Calculated properties

We ran rev-vdW-DF2 on Hf3Mn4Al (R-3m, No. 166) (remark: another spin order may be lower) and found that its magnetic moment is 4.8 μB/formula unit. When Sr3Cu3Mn2O4Se3 (Pm) is calculated with r2SCAN, the total spin moment is 0.08 μB/formula unit.